Q: What does DFT-PBE give for TiTaN2 [P63/mmc]?
A: The volume of the conventional unit cell (Z = 2) is 81.44 Å³.

Q: What does DFT (r2SCAN) give for Mn₂Ti₃N₅ [R3̄m]?
A: The unit-cell volume (hexagonal axes, 30 atoms) is 296.4 Å³.

Task: estimate the PET-MAD-S 1.6+D3(BJ) (machine-learned potential) result for TaRhSn [F4̄3m].
Answer: unit cell volume (Z = 4) 230.0 Å³

Q: What does DFT (r2SCAN) give for ZrNCl [P4/nmm]?
A: The unit cell volume is 106.6 Å³, the number of formula units Z is 2 and the volume per atom is 17.76 Å³.

Q: What does r²SCAN+U give for Li12Fe4NbO3(HPO4)3(PO4)4(OH) [P1]?
A: The volume of the unit cell (Z = 1) is 586.2 Å³.

Task: estimate the DFT-PBEsol result for PdNi6 [Immm].
Answer: unit cell volume 154.7 Å³ and number of atoms in the cell 14

Task: estimate the DFT (r2SCAN) result for ScIn3Ga2N6 [P3m1].
Answer: unit cell volume (Z = 1) 167.8 Å³ and volume per atom 13.98 Å³

Task: estimate the DFT-PBEsol result for AuCuIn4 [P4/mmm].
Answer: conventional cell volume (6 atoms) 131.0 Å³

Task: estimate the PET-MAD-S 1.6 (machine-learned potential) result for CdGa₅ [P6̄m2].
Answer: unit-cell volume (6 atoms) 112.3 Å³

Q: What does RPBE+D3 give for zinc-blende GaN [F-43m]?
A: The cell volume V is 96.78 Å³ and the number of formula units Z is 4.

Q: What does DFT-PBEsol give for FeSbO₄ [I4₁md]?
A: The unit cell volume (Z = 4) is 264.2 Å³.

Task: estimate the r²SCAN+U result for CuMnCrO₄ [Imma].
Answer: unit cell volume (Z = 4) 288.4 Å³

Q: What does DFT-PBEsol give for SrPbTi₂O₆ [Pmm2]?
A: The unit cell volume is 121.2 Å³ and the number of atoms in the cell is 10.

Task: estimate the DFT-PBE result for SnAs [I4mm].
Answer: unit cell volume (Z = 2) 102.4 Å³

Task: estimate the DFT-PBEsol result for AuCu [Pm3̄m].
Answer: unit cell volume (Z = 1) 28.36 Å³ and volume per atom 14.18 Å³

Q: What does hybrid DFT (HSE06) give for Na₂ZnCdAs₂ [P4̄m2]?
A: The cell volume is 133.1 Å³ and the number of formula units Z is 1.

Task: estimate the r²SCAN+rVV10 result for NiCl2 [P21/c].
Answer: unit cell volume (Z = 2) 119.8 Å³

Q: What does DFT (LDA) give for Mn₂OSe [I4̄m2] (remark: not the ground state)?
A: The cell volume is 97.30 Å³ and the number of formula units Z is 2.

Task: estimate the DFT (LDA) result for TiRhCu4 [F-43m].
Answer: conventional cell volume (24 atoms) 287.9 Å³

Q: What does r²SCAN+rVV10 give for Sc₄PtAu₂Ga [R3̄m]?
A: The unit cell volume (hexagonal axes, Z = 3) is 447.1 Å³.

Task: estimate the hybrid DFT (HSE06) result for Sc₂Mn₂Ni₃Rh [Fmmm] (remark: doubtful: the cell isn't fully relaxed).
Answer: unit-cell volume (Z = 4) 473.6 Å³ and volume per atom 14.80 Å³

Q: What does DFT (r2SCAN) give for TiTaB4 [R-3m]?
A: The unit cell volume (hexagonal axes) is 328.3 Å³, the number of formula units Z is 6 and the volume per atom is 9.120 Å³.

Task: estimate the r²SCANh result for Zn₁₅Sn₈GeSi₈P₃₂ [P4̄].
Answer: unit cell volume (Z = 1) 1332 Å³ and volume per atom 20.82 Å³

Q: What does r²SCAN+D3(BJ) give for NaLiZnO₂ [C2/m]?
A: The unit cell volume is 224.6 Å³ and the number of formula units Z is 4.

Q: What does DFT-PBE give for Pd₃In₂ [R3̄m]?
A: The unit cell volume (hexagonal axes, Z = 3) is 267.9 Å³.

Q: What does DFT-PBEsol give for Mg₂HgZnTeSe₃ [Pmm2]?
A: The volume of the unit cell is 219.2 Å³, the number of formula units Z is 1 and the volume per atom is 27.40 Å³.

Task: estimate the DFT (r2SCAN) result for CsCu₃O₂ [P3̄m1].
Answer: volume of the unit cell (6 atoms) 126.3 Å³ and volume per atom 21.04 Å³

Q: What does DFT (r2SCAN) give for Pd₄Cu₃Ag₂ [Immm]?
A: The unit cell volume (Z = 2) is 259.5 Å³.

Q: What does r²SCAN+rVV10 give for MgZnSb₂ [P2₁2₁2₁]?
A: The cell volume V is 415.8 Å³, the number of atoms in the cell is 16 and the volume per atom is 25.99 Å³.

Task: estimate the r²SCAN+rVV10 result for Sn2S2SeTe [P3m1].
Answer: unit cell volume (6 atoms) 156.7 Å³

Q: What does DFT (LDA) give for In₂AlSb₃ [I4/mmm]?
A: The cell volume V (Z = 2) is 306.9 Å³ and the volume per atom is 25.58 Å³.

Task: estimate the DFT (r2SCAN) result for EuYAl6(BO3)8 [C2].
Answer: volume of the unit cell (80 atoms) 724.0 Å³ and volume per atom 9.050 Å³